Calculated properties

We ran r2SCAN+rVV10 on C8H9N3O (space group P-1) and found that its E_hull is 243 meV/atom, its cohesive energy is 4.85 eV/atom and its crystal density is 1.44 g cm⁻³.

When AgHg2BSe4 (space group I-4, no. 82) is calculated with r2SCAN+rVV10, the centre of gravity of the occupied Se 4p states with respect to the top of the valence band is -3.11 eV.

When CrAl2 (space group Pnma, no. 62) (in the ferromagnetic phase) is calculated with LAK, the net magnetization is 0.7 Bohr magnetons per atom.

When KPuO(AsO4) (space group C2/c, no. 15) is calculated with r2SCAN+U, the opposite-spin valence band edge below the VBM is 1.27 eV and the opposite-spin CBM relative to the overall CBM is 1.47 eV.

We ran r2SCAN on V4GaAlN2 (space group P-6m2) and found that its modulus of the aluminum nuclear quadrupole coupling e²Qq/h is 13.0 MHz, its highest Al NQR frequency is 3.90 MHz, its electric field gradient Vzz at N is 0.34 ×10²¹ V/m², its electric field gradient asymmetry η at the nitrogen nucleus is 0.28, its modulus of the nitrogen nuclear quadrupole coupling e²Qq/h is 0.169 MHz and its highest N NQR frequency is 0.139 MHz.

When CaLaMnNbO6 (space group Pc, no. 7) (temperature: 300, mass of: La, mass: 40.0) is calculated with Boltzmann equation in r2SCAN+U, with La's mass set to 40, the mean relative phonon linewidth at room temperature (BTE, r2SCAN+U, one element's mass changed) is 3.66 %, the κC/(κP + κC) at room temperature (phonon BTE, r2SCAN+U, mass substitution on one element) is 25.48 %, the four-phonon scattering fraction for heat-carrying phonons at room temperature (BTE, r2SCAN+U, one element's mass changed) is 13.6 % and the phonon mean free path at 50% cumulative lattice thermal conductivity at room temperature (BTE, r2SCAN+U, one element's mass changed) is 23.6 nm.

We ran r2SCAN+rVV10 on Ba2Au2P (space group C2/m) and found that its average atomic basin volume of barium from Bader analysis is 27.3 Å^3, its average atomic basin volume of gold from Bader analysis is 31.7 Å^3 and its average atomic basin volume of phosphorus from Bader analysis is 27.4 Å^3.

When SrAg2ZnIn (space group Imm2, no. 44) is calculated with r2SCAN, the electric field gradient Vzz at Sr is -1.53 ×10²¹ V/m², the electric field gradient asymmetry η at the strontium nucleus is 0.82, the modulus of the strontium nuclear quadrupole coupling e²Qq/h is 11.3 MHz, the highest Sr NQR frequency is 1.78 MHz, the electric field gradient Vzz at Zn is 2.43 ×10²¹ V/m² and the electric field gradient asymmetry η at the zinc nucleus is 0.47.

We ran PET-OMAD-S (machine-learned potential) on Cu2Ti4SbP5 (space group Fmm2, no. 42) and found that its bulk modulus is 132 GPa.

When CuAu12Zn3 (space group P4/mmm, no. 123) is calculated with r2SCAN, the average atomic basin volume of copper from Bader analysis is 11.6 Å^3, the average atomic basin volume of gold from Bader analysis is 18.2 Å^3 and the average atomic basin volume of zinc from Bader analysis is 11.5 Å^3.

We ran HSE06 on the (102) surface of beta-V2O5 (space group P21/m) (ending in O over V, O, O, O, 2 O, 2 V, 2 O, V and O, from the bulk band edges) and found that its surface ionization potential is 9.5 eV.

When CsNp2F8 (space group C2/m, no. 12) is calculated with r2SCAN, the minimum Np–F interatomic distance is 2.33 Å and the minimum Cs–F interatomic distance is 3.00 Å.